DFT results

crystal & space group & case & theory & remark & result \\
\hline
TlNaCs$_2$F$_6$ & Fm$\bar{3}$m & hole carriers & HSE06 + SOC & The holes are so heavy that they may hop rather than move in bands, which the calculation assumes & thermoelectric power at 300 K and a carrier density of 1e+18 cm⁻³ 836 uV/K; thermoelectric power at 300 K and a carrier density of 1e+19 cm⁻³ 638 uV/K; thermoelectric power at 300 K and a carrier density of 1e+20 cm⁻³ 440 uV/K; thermoelectric power at 300 K and a carrier density of 1e+21 cm⁻³ 240 uV/K \\
MnRh2Se4 & Fd-3m & - & r²SCAN & - & ratio of bulk to shear moduli (K/G) 2.64; longitudinal speed of sound 4.46 km/s; speed of sound (transverse waves) 2.24 km/s; average sound velocity 2.51 km/s; Θ$_D$ 272 K; minimum lattice thermal conductivity 0.66 W/m-K \\
Ca4N2Te & Cmcm & - & r²SCAN & has imaginary modes & high-frequency dielectric constant 6.51; index of refraction 2.55; birefringence 0.027; below-gap reflectance 0.191; electronic polarizability volume 23.0 Å³ per formula unit; highest polar longitudinal optical phonon frequency 514 cm⁻¹ \\
MgGeP$_2$(100)/hexagonal GaN(11$\bar{2}$0) interface & - & - & r2SCAN+rVV10 & - & work of separation 1.63 J m⁻²; d$_{min}$ (film–substrate) 1.77 Å; interfacial dipole 1.18 eV \\
Cu$_3$Ni & Pmmm & - & r²SCAN & - & resistivity temperature coefficient α at 300 K 0.37 % per K; specific electrical resistance at 77 K 0.36 micro-ohm cm; 8 nm wire resistivity at 300 K along the best of three axes 12 micro-ohm cm; current-weighted electron mean free path at 300 K 31 nm; Drude relaxation time at 300 K 46 fs; carrier thermal conductivity at 300 K according to the Wiedemann–Franz law 250 W/m-K \\
Pb$_2$FrF$_5$ & I4/mmm & - & r2SCAN+rVV10 shifted to the HSE06 gap & - & refractive index n (λ → ∞) 1.82; high-frequency dielectric constant 3.31; refractive index at 589 nm 1.86; double refraction at long wavelengths 0.050; birefringence Δn at 589 nm 0.057; constringence 30 \\
SnMgSi$_2$O$_6$ & - & 2D sheet, two layers, parallel, Sn over Mg & HSE06+D3 & - & bilayer E$_{bind}$ per unit area 0.321 J m⁻² \\
germanium & - & Sn$_{Ge}$-Sn$_{Ge}$ pair & r²SCAN & - & lowest total energy found for defects 4.01 Å apart minus that of the nearest pair in the 0 charge state -0.09 eV; lowest total energy found for defects 4.71 Å apart minus that of the nearest pair in the 0 charge state -0.12 eV; lowest total energy found for defects 5.68 Å apart minus that of the nearest pair in the 0 charge state -0.10 eV \\
Pd2I3Br & P21 & - & an optimally tuned hybrid (PBE-based) & - & tuned fraction of short-range exact exchange 35.4 %; spread of the Wannier function used for tuning 2.32 Å² \\
Fe2Rh6B & Fm-3m & - & r²SCAN & - & interband ε$_2$ at 0.5 eV 93; interband ε$_2$ at 0.75 eV 73; interband ε$_2$ at 1 eV 46; interband ε$_2$ at 1.25 eV 45; interband ε$_2$ at 1.5 eV 48; interband ε$_2$ at 2 eV 39 \\
iron silicon sulfide & P$\bar{4}$2m & - & r²SCAN & - & modulus of elasticity in shear 29 GPa; Young's modulus E 73 GPa \\
CuGaTeS & Cc & Si on Ga's site & r2SCAN with HSE06 band edges & - & E$_{ZPL}$ (hole capture, initial charge 0) 1.44 eV; reorganisation energy λ for hole capture by a centre of charge 0 0.49 eV; mean phonon energy E$_{ph}$ for capture of a hole by the 0 charge state 23 meV; lower limit of the Huang-Rhys parameter for hole capture at q = 0 20.8; classical activation energy for non-radiative capture of a hole by the defect with charge 0 0.46 eV; peak photon energy emitted if hole capture by the 0 charge state is radiative 0.95 eV \\
Cd$_2$BO$_3$F & Pnma & - & r²SCAN & - & mean atomic volume 12.4 Å³/atom \\
Ta$_3$Mg$_5$N$_8$ & R$\bar{3}$m & - & r²SCAN & - & computed band gap with SOC 0.00 eV \\
ordered In$_{0.5}$Al$_{0.5}$S & C2/c & - & r2SCAN+rVV10 & - & modulus of elasticity in shear 13.7 GPa; Young's modulus E 35.2 GPa; Poisson ratio 0.28; density 3.60 g/cc; modulus of hydrostatic compression 23.4 GPa; A$_U$ 3.2 \\
Cu3Au-type InNi$_3$ & - & - & HISS & without LO-TO splitting & ω$_{max}$(Γ) 257 cm⁻¹ \\